Computed values

Crystal & Space group & Functional & Remark & Formation enthalpy [eV/atom] \\
\hline
tetragonal YTi$_2$TaO$_8$ & #119 & MACE-MPA-0 (machine-learned potential) & - & -3.15 \\
tetragonal MnFe$_5$Pd$_2$ & #139 & PET-OMat-S (machine-learned potential) & - & 0.09 \\
triclinic W$_3$Co$_2$Al & #2 & r²SCAN & - & -0.12 \\
monoclinic ordered PdSe$_{0.5}$S$_{1.5}$ & #4 & r2SCAN+rVV10 & - & -0.39 \\
tetragonal CuGa$_2$AsSe$_2$ & #119 & PET-MAD-S 1.6 (machine-learned potential) & - & -0.52 \\
NiFeSnO4 & Imma & r2SCAN+U & - & -1.61 \\
Co3Mn3Sn2O16 & Cm & r2SCAN+U & - & -1.43 \\
monoclinic SbBO$_3$ & #7 & HSE & - & -1.84 \\
orthorhombic Ti$_2$WAl$_5$ & #25 & HSE & - & -0.30 \\
hexagonal gadolinium indate & - & MACE-MPA-0 (machine-learned potential) & - & -2.69 \\
Rh5Cu & P4/mmm & MS-PBEl & - & 0.04 \\
orthorhombic NaUO$_2$(CO$_3$) & #31 & r2SCAN+U & - & -2.52 \\
monoclinic TlRbBi$_2$S$_4$ & #5 & PET-OMAD-S (machine-learned potential) & - & -0.54 \\
orthorhombic Ag$_3$NbSe$_2$Te$_2$ & #35 & DFT-LDA & doubtful: it includes the strain energy of another functional's geometry & -0.23 \\
BiPaSi2O8 & I-4m2 & r²SCAN & - & -2.90 \\
monoclinic Ba$_2$CaPbS$_4$ & #10 & PET-OMat-S (machine-learned potential) & - & -1.69 \\
triclinic Pd$_4$Ag$_7$Au & #2 & r²SCAN & - & -0.08 \\
rhombohedral NaIn$_2$TiCl$_6$ & #148 & GGA-PBEsol & - & -1.34 \\
tetragonal Mg$_4$IrZn & #140 & r²SCAN & - & -0.24 \\
ScInSb2Se6 & R3m & DFT-LDA & - & -0.66 \\
monoclinic Li$_4$PtIrO$_6$ & #5 & r²SCAN & - & -1.50 \\
orthorhombic ordered TaGe$_{0.5}$Si$_{1.5}$ & #38 & r2SCAN+rVV10 & - & -0.32 \\
tetragonal Na$_5$As$_3$ & #123 & r²SCAN & - & -0.35 \\
tetragonal CsNaTcO$_4$ & #82 & r2SCAN+rVV10 & - & -1.77 \\